Calculated properties

At the HSE06 level, the triclinic strontium diselenite (001) surface [P-1] (terminated by O over Se, from the bulk band edges) shows a surface ionization energy of 7.49 eV.

At the HSE06 level, the rhombohedral HgGa4P4Se (0001) surface [R3m] (terminated by half a layer of Hg over P, from the bulk band edges) shows a surface ionization energy of 4.43 eV.

According to HSE06, the orthorhombic antimony sulfide (100) surface (terminated by S over Sb, from the bulk band edges) has a surface ionization energy of 5.78 eV.

According to r²SCAN+rVV10, the tetragonal Ba3SrS4 (111) surface [P4/mmm] (terminated by BaS over BaS and SrS, from the bulk band edges) has a surface ionization energy of 4.63 eV.

According to r²SCAN, the orthorhombic Bi3TaO7 (010) surface [Cmcm] has a surface ionization energy of 4.71 eV.

According to HSE06, the trigonal BaCaZn2Sn2 (11-20) surface [P-3m1] (film 7.0 angstroms in thickness) has a surface ionization energy of 3.85 eV.

According to HSE06, the orthorhombic AgCuPO4 (001) surface [Pbca] (terminated by Cu over 2 O, from the bulk band edges) has a surface ionization energy of 7.68 eV.

At the r²SCAN level, the tetragonal SmSF (100) surface [P4/nmm] (terminated by half a layer of SmSF over SmSF, from the bulk band edges) (remark: 4f levels left out) shows a surface ionization energy of 5.69 eV.

According to r²SCAN, the triclinic Ca4ZrTi3Si4O20 (01-1) surface [P-1] (terminated by O over O and Ca2Si2O2, from the bulk band edges) has a surface ionization energy of 7.95 eV.

At the r²SCAN level, the beta-copper tetraborate (100) surface (terminated by O over B, from the bulk band edges) shows a surface ionization energy of 9.50 eV.

According to HSE06, the monoclinic RaS2 (010) surface [C2/c] (film 4.8 angstroms in thickness) has a surface ionization energy of 5.67 eV.

According to HSE06, the orthorhombic CaYCuS3 (001) surface [Cmcm] (terminated by half a layer of CaCuS over S, from the bulk band edges) has a surface ionization energy of 5.52 eV.